{"compound": "Ca₆PN₃", "space_group": "R3, rhombohedral", "method": "r2SCAN+rVV10", "magnetic moment per atom [μ_B/atom]": 0.00}
{"compound": "ScAgSe₂", "space_group": "P3̄m1, trigonal", "system": "+0.75% (0001) biaxial strain", "method": "PBEsol", "effective mass of electrons [mₑ]": 0.44}
{"compound": "SrPdGe₂", "space_group": "Cmcm, orthorhombic", "method": "r²SCAN", "calculated E_gap [eV]": 0.00}
{"compound": "Cs₂Po", "space_group": "Pnma, orthorhombic", "method": "r2SCAN+rVV10", "calculated density [g/cc]": 5.15, "crystal binding energy relative to isolated atoms [eV per atom]": 2.47}
{"compound": "CsC₈P", "space_group": "Pnma, orthorhombic", "method": "r2SCAN+rVV10", "formation energy [eV per atom]": -0.04}
{"compound": "zincblende GaP", "space_group": "F4̄3m, cubic", "system": "8 GPa", "method": "WC", "harmonic mean of the directional hole effective masses [mₑ]": 0.227, "expt.": "GaP (zincblende, F-43m) at ambient pressure: hole mass = 0.5 m_e (300 K)"}
{"compound": "ZnGa₂P₄", "space_group": "Pna2₁, orthorhombic", "method": "r²SCAN", "magnetic moment per atom [μ_B/atom]": 0.00}
{"compound": "Zr₂TiB₆", "space_group": "R3̄m, rhombohedral", "method": "PBEsol", "mean density of states in a window of roughly ±0.4 eV centred on E_F [states/eV per atom]": 0.114, "modulus of rigidity (Hill average) [GPa]": 243.9, "E_VRH [GPa]": 553.6, "highest zone-center phonon frequency of the computed cell [cm-1]": 830.9, "mixing enthalpy with respect to P6/mmm TiB₂ and P6/mmm ZrB₂ [meV/atom]": 39.21, "Voigt-Reuss-Hill Poisson ratio ν_VRH": 0.135}
{"compound": "α-Ta₂C", "space_group": "P3̄m1, trigonal", "method": "PBEsol", "isochoric thermal pressure coefficient γ_V at 300 K calculated with PBEsol [MPa/K]": 3.41, "magnitude of the PBEsol mean coefficient of linear thermal expansion α_L at 300 K [10⁻⁶/K]": 4.2}
{"compound": "B₂NP", "space_group": "Cm, monoclinic", "method": "PET-OMat-S+D3(BJ) (machine-learned potential)", "minimum optical phonon frequency ω_min at the Γ point (imaginary modes negative) [cm-1]": 265.0}
{"compound": "Cs₂MgSiO₄", "space_group": "I4̄, tetragonal", "method": "r²SCAN", "calculated density [g/cc]": 4.58, "energy relative to competing phases [meV/atom]": -26, "crystal binding energy relative to isolated atoms [eV per atom]": 5.02}
{"compound": "rocksalt ScSb", "system": "(110) biaxial strain, ε_∥ = +1%, ε_⊥ = 0", "method": "PBEsol", "minimum optical phonon frequency ω_min at the Γ point (imaginary modes negative) [cm-1]": 208.6, "EPC constant λ": 0.118, "300 K electron mean free path [nm]": 24.79}